First-principles data

a-Si0.8Sc0.2O1.9/4H-SiC interface; r2SCAN with hybrid band edges (remark: a learned potential made the glass); valence-edge offset (hole barrier): 3.03 eV
film of largely disordered Ni3Tl on a-HfO2, with 2 interfacial O atoms per nm²; r2SCAN with HSE06 band edges (remark: a learned potential made the glass; doubtful); Schottky barrier height for holes: 3.328 eV
Lu3Al on amorphous SiO2; r2SCAN with HSE06 band edges (remark: a learned potential made the glass; doubtful); Schottky barrier height for holes: 5.718 eV
film of Mo3Ag on a-Al2O3; r2SCAN with HSE06 band edges (remark: a learned potential made the glass; doubtful); Schottky barrier height for holes: 4.38 eV
film of crystalline Ni3Al on a-HfO2; r2SCAN with HSE06 band edges (remark: a learned potential made the glass; doubtful); Schottky barrier height for holes: 3.685 eV
film of Ag on a-HfSiO4; r2SCAN with HSE06 band edges (remark: a learned potential made the glass; doubtful); Schottky barrier height for holes: 4.611 eV
film of crystalline Hf on a-HfO2, with 4.5 interfacial O atoms per nm²; r2SCAN with HSE06 band edges (remark: a learned potential made the glass; doubtful); Schottky barrier height for holes: 4.363 eV
film of crystalline Hf3Au on a-ZrO2; r2SCAN with HSE06 band edges (remark: a learned potential made the glass; doubtful); Schottky barrier height for holes: 4.296 eV
film of largely disordered BeW on a-Al2O3, with 7 interfacial O atoms per nm²; r2SCAN with HSE06 band edges (remark: a learned potential made the glass; doubtful); Schottky barrier height for holes: 3.662 eV
BiSe2(10-1) covered by NbB(001); r2SCAN+rVV10 with HSE06 band edges (remark: this method failed a lab check: a barrier's change between two metals on one substrate); Schottky barrier height for holes: 0.590 eV
film of crystalline HfZr on a-ZrO2, with 7 interfacial O atoms per nm²; r2SCAN with HSE06 band edges (remark: a learned potential made the glass; doubtful); Schottky barrier height for holes: 4.299 eV
a-Ti0.6Hf0.4O1.71N0.19/4H-SiC interface; r2SCAN with hybrid band edges (remark: a learned potential made the glass); valence-edge offset (hole barrier): 1.53 eV
film of crystalline Ti3W on a-HfO2, with 4.5 interfacial O atoms per nm²; r2SCAN with HSE06 band edges (remark: a learned potential made the glass; doubtful); Schottky barrier height for holes: 4.136 eV
film of crystalline VN on a-ZrO2, with 4.5 interfacial O atoms per nm²; r2SCAN with HSE06 band edges (remark: a learned potential made the glass; doubtful); Schottky barrier height for holes: 2.803 eV
a-Hf0.6Ca0.4O1.37N0.15/4H-SiC interface; r2SCAN with hybrid band edges (remark: a learned potential made the glass); valence-edge offset (hole barrier): 1.706 eV
a-TaO2.14N0.24/GaN interface; r2SCAN with hybrid band edges (remark: a learned potential made the glass); valence-edge offset (hole barrier): 0.538 eV
crystalline Be on amorphous ZrO2 with 2 O/nm² between them; r2SCAN with HSE06 band edges (remark: a learned potential made the glass; doubtful); Schottky barrier height for holes: 3.94 eV
a-Ba0.7Si0.3O1.3/4H-SiC interface; r2SCAN with hybrid band edges (remark: a learned potential made the glass); valence-edge offset (hole barrier): 1.337 eV
Ca3Sr on amorphous HfO2; r2SCAN with HSE06 band edges (remark: a learned potential made the glass; doubtful); Schottky barrier height for holes: 4.579 eV
crystalline HfN on amorphous HfO2 with 7 O/nm² between them; r2SCAN with HSE06 band edges (remark: a learned potential made the glass; doubtful); Schottky barrier height for holes: 3.784 eV
a-Sc0.8Nb0.2O1.7/GaN interface; r2SCAN with hybrid band edges (remark: a learned potential made the glass); valence-edge offset (hole barrier): 1.032 eV
crystalline HfTi on amorphous ZrO2 with 7 O/nm² between them; r2SCAN with HSE06 band edges (remark: a learned potential made the glass; doubtful); Schottky barrier height for holes: 4.271 eV
BiCa on amorphous ZrO2; r2SCAN with HSE06 band edges (remark: a learned potential made the glass; doubtful); Schottky barrier height for holes: 4.326 eV
crystalline NbAlN2 on amorphous HfO2 with 4.5 O/nm² between them; r2SCAN with HSE06 band edges (remark: a learned potential made the glass; doubtful); Schottky barrier height for holes: 3.753 eV